With PET-MAD-S 1.6 (machine-learned potential), we obtain for MgCd7S6Se2 (P3m1) a unit cell volume (16 atoms) of 413.2 Å³.
With DFT-r2SCAN, we obtain for aluminium orthophosphate (I$\bar{4}$, No. 82) a unit cell volume of 184.7 Å³ and a number of atoms in the cell of 12.
With PET-OMat-S (machine-learned potential), we obtain for Ru$_6$PtNi$_2$ (P$\bar{3}$m1, No. 164) a unit cell volume of 121.5 Å³, a number of atoms in the cell of 9 and a volume per atom of 13.50 Å³.
Calculations on YPd$_2$AlGa$_2$ (P$\bar{3}$m1, No. 164) with r2SCAN-L yield a unit cell volume (6 atoms) of 106.8 Å³.
With DFT-r2SCAN, we obtain for titanium orthosilicate (F$\bar{4}$3m, No. 216) a unit cell volume (Z = 4) of 491.0 Å³.
With DFT-r2SCAN, we obtain for melilite-type Na$_2$ZnV$_2$O$_7$ a unit cell volume (24 atoms) of 344.4 Å³.
Calculations on Pt4Mn3Fe (I4/mmm) with DFT-PBEsol (remark: not the ground state) yield a unit cell volume (Z = 2) of 223.9 Å³.
Calculations on CaLaSi$_2$ (Pmc2$_1$, No. 26) with SOGGA yield a unit cell volume (Z = 2) of 189.4 Å³ and a volume per atom of 23.67 Å³.
Calculations on Li$_2$BiNbO$_6$ (R3, No. 146) with revPBE yield a unit cell volume (hexagonal axes) of 359.4 Å³ and a number of atoms in the cell of 30.
With MACE-MPA-0 (machine-learned potential), we obtain for BaCd$_2$Al (Cmcm, No. 63) a unit cell volume (16 atoms) of 445.7 Å³ and a volume per atom of 27.86 Å³.
With DFT-PBE, we obtain for Mg$_2$CdZnSe$_4$ (Cm, No. 8) a unit cell volume (16 atoms) of 428.1 Å³ and a volume per atom of 26.75 Å³.
Calculations on Cs$_4$Cl$_3$ (P4/mmm, No. 123) with DFT-PBE yield a unit cell volume (7 atoms) of 364.8 Å³.